{"formula": "cubic Ni2PdSe4", "sg": "No. 227", "xc": "r2SCAN+SOC", "orbital moments (spins along a, Ni) [μB]": 0.010, "orbital moments (spins along a, Pd) [μB]": 0.006}
{"formula": "tetragonal LaYbSn", "sg": "No. 139", "xc": "r2SCAN meta-GGA", "calculated band gap with spin-orbit coupling [eV]": 0.00}
{"formula": "hexagonal Mg4IrNiIn2", "sg": "No. 187", "xc": "DFT (PBEsol)", "calculated band gap [eV]": 0.00}
{"formula": "tetragonal MgTl2SiSe4", "sg": "No. 121", "case": "(100)-oriented surface, 11.9 Å slab", "xc": "DFT (PBEsol)", "surface ionization energy [eV]": 5.70}
{"formula": "orthorhombic Ba5(BO3)3Cl", "sg": "No. 20", "xc": "r2SCAN meta-GGA", "calculated least direct gap [eV]": 4.39}
{"formula": "Bi2Ta3S6", "sg": "P63/mcm", "xc": "r2SCAN meta-GGA", "vibrational free energy (50 K) [meV/atom]": 40, "vibrational free energy (100 K) [meV/atom]": 36, "vibrational free energy (200 K) [meV/atom]": 19, "vibrational free energy (298 K) [meV/atom]": -8, "vibrational free energy (600 K) [meV/atom]": -131, "vibrational free energy (1000 K) [meV/atom]": -353}
{"formula": "monoclinic AlInS2Se", "sg": "No. 9", "xc": "TASK", "mean electron effective mass [m_e]": 0.42}
{"formula": "trigonal YMgCo2Ge2", "sg": "No. 164", "xc": "r2SCAN meta-GGA", "log moment slope with log volume": 2.35, "hydrostatic bulk modulus [GPa]": 102}
{"formula": "InSbS3", "sg": "Pnma", "case": "S vacancy, site 4c at 0.0 0.25 0.88", "xc": "HSE06 hybrid DFT", "remark": "further charges may be stable", "transition level above valence band (+2/0) [eV]": 1.69, "transition level below conduction band (+2/0) [eV]": 0.45}
{"formula": "tetragonal Sr2Pt3AgSi4", "sg": "No. 115", "xc": "r2SCAN meta-GGA", "bulk modulus [GPa]": 118}
{"formula": "tetragonal Zn2SnSiN4", "sg": "No. 82", "xc": "r2SCAN meta-GGA", "field gradient Vzz (Sn) [×10²¹ V/m²]": -4.25, "field gradient's asymmetry (Sn)": 0.00, "field gradient Vzz (Si) [×10²¹ V/m²]": -0.057, "field gradient's asymmetry (Si)": 0.00, "field gradient Vzz (N) [×10²¹ V/m²]": 2.49, "field gradient's asymmetry (N)": 0.66}
{"formula": "MoSi2N4 on phosphorene", "xc": "HSE06 with r2SCAN's spin-orbit shift", "calculated lower sheet's gap [eV]": 1.55, "calculated upper sheet's gap [eV]": 2.40}
{"formula": "CuPd2In", "sg": "Fm-3m", "xc": "optB88-vdW", "lowest optical phonon at the zone centre (negative if imaginary) [cm⁻¹]": 126.7}
{"formula": "Ba2SmMgN3", "sg": "Pc", "xc": "r2SCAN meta-GGA", "volume [Å³/atom]": 19.9}
{"formula": "chalcopyrite CuBS2", "case": "hole transport", "xc": "r2SCAN+SOC", "Seebeck coefficient at 600 K (doping 1e+18 per cm³) [μV/K]": 713, "Seebeck coefficient at 600 K (doping 1e+19 per cm³) [μV/K]": 516, "Seebeck coefficient at 600 K (doping 1e+20 per cm³) [μV/K]": 329, "Seebeck coefficient at 600 K (doping 1e+21 per cm³) [μV/K]": 175}
{"formula": "monoclinic Ba2CdO2Br2", "sg": "No. 12", "xc": "r2SCAN+rVV10", "field gradient Vzz (O) [×10²¹ V/m²]": 8.25, "field gradient's asymmetry (O)": 0.02, "quadrupole coupling size (O) [MHz]": 5.11, "highest NQR line (O) [MHz]": 1.53, "field gradient Vzz (Br) [×10²¹ V/m²]": -3.00, "field gradient's asymmetry (Br)": 0.08}
{"formula": "Tl2LaP2S7", "sg": "C2/m", "case": "(20-1) surface", "xc": "r2SCAN+rVV10", "surface semilocal electron affinity [eV]": 3.30, "surface semilocal ionisation energy [eV]": 5.69}
{"formula": "Mg2Pd6Te", "sg": "P-62m", "xc": "r2SCAN meta-GGA", "mean interband ε2 from 800 to 2500 nm": 41}
{"formula": "monoclinic Li4InAsO6", "sg": "No. 5", "case": "point defect Vac(O), Wyckoff position 4c at (0.22, 0.15, 0.28)", "xc": "r2SCAN with HSE06 band edges", "remark": "further charges may be stable", "emission width at 300 K (hole capture at charge 0) [eV]": 0.72}
{"formula": "Ca4MgTa3N8", "sg": "R-3m", "xc": "r2SCAN meta-GGA", "formation energy [eV/atom]": -1.42}
{"formula": "monoclinic MgTi4Se8", "sg": "No. 12", "xc": "r2SCAN meta-GGA", "shear modulus [GPa]": 29.4, "Young's modulus [GPa]": 72.6, "Poisson ratio": 0.23, "density [g/cm³]": 4.87, "hydrostatic bulk modulus [GPa]": 43.1, "universal anisotropy index": 0.91}
{"formula": "Sr(OH)2·H2O", "sg": "Pmc21", "xc": "r2SCAN+rVV10 shifted to the HSE06 gap", "refractive index at long wavelengths": 1.59, "electronic permittivity": 2.53, "refractive index at 589 nm": 1.60, "birefringence at long wavelengths": 0.026, "birefringence at 589 nm": 0.028, "Abbe number": 71}
{"formula": "MnSnO(PO4)", "sg": "P-1", "xc": "HSE06 hybrid DFT", "sizes of the largest moments within atomic spheres (Mn) [μB]": 4.22}
{"formula": "rhombohedral SrCa3Zr16C12N8", "sg": "No. 166", "xc": "r2SCAN meta-GGA", "bulk modulus [GPa]": 203}